Formula, Space group, Method, Result
Pd3PtSb2, Cmc21, DFT-r2SCAN, interband ε2 (3 eV) 11; interband ε2 (5 eV) 7.1
ScHfNi4Ga2, P-6m2, DFT-r2SCAN, interband ε2 (3 eV) 13; interband ε2 (5 eV) 9.2
YIr2AlB, Cmcm, DFT-r2SCAN, interband ε2 (3 eV) 12; interband ε2 (5 eV) 7.6
YZn2In, Pmma, DFT-r2SCAN, interband ε2 (3 eV) 15; interband ε2 (5 eV) 7.0
tetragonal Cu2LaGe2, "I4/mmm, No. 139", DFT-r2SCAN, interband ε2 (0.5 eV) 10; interband ε2 (0.75 eV) 19; interband ε2 (1 eV) 24; interband ε2 (1.25 eV) 23; interband ε2 (1.5 eV) 17; interband ε2 (2 eV) 15
Li2Mg6Au, P-3m1, DFT-r2SCAN, interband ε2 (3 eV) 7.0; interband ε2 (5 eV) 1.4
hexagonal PdLa2Si3, "P6/mmm, No. 191", DFT-r2SCAN, interband ε2 (0.5 eV) 18; interband ε2 (0.75 eV) 18; interband ε2 (1 eV) 19; interband ε2 (1.25 eV) 19; interband ε2 (1.5 eV) 21; interband ε2 (2 eV) 18
hexagonal Ag3Ni2Sc3, "P-62m, No. 189", DFT-r2SCAN, interband ε2 (3 eV) 12; interband ε2 (5 eV) 6.3
orthorhombic GaZnPtIr, "Pmmm, No. 47", DFT-r2SCAN, interband ε2 (3 eV) 12; interband ε2 (5 eV) 6.5
YCu6Au6, Immm, DFT-r2SCAN, interband ε2 (3 eV) 10; interband ε2 (5 eV) 4.7
BaPdInGe2, I4mm, DFT-r2SCAN, interband ε2 (3 eV) 9.9; interband ε2 (5 eV) 6.4
Mg8CuGa2, C2/m, DFT-r2SCAN, interband ε2 (3 eV) 8.3; interband ε2 (5 eV) 1.8
tetragonal SnLa2Si2, "P4/mbm, No. 127", DFT-r2SCAN, interband ε2 (0.5 eV) 46; interband ε2 (0.75 eV) 34; interband ε2 (1 eV) 39; interband ε2 (1.25 eV) 35; interband ε2 (1.5 eV) 33; interband ε2 (2 eV) 21
tetragonal GaRuNiNb, "I-4m2, No. 119", DFT-r2SCAN, interband ε2 (3 eV) 20; interband ε2 (5 eV) 12
monoclinic ScCuNaTe3, "P2_1/m, No. 11", r2SCAN+rVV10, interband ε2 (0.5 eV) 12; interband ε2 (0.75 eV) 9.2; interband ε2 (1 eV) 3.8; interband ε2 (1.25 eV) 2.7; interband ε2 (1.5 eV) 2.5; interband ε2 (2 eV) 8.1
orthorhombic Cu5La2Si3, "Ibam, No. 72", DFT-r2SCAN, interband ε2 (3 eV) 12; interband ε2 (5 eV) 8.5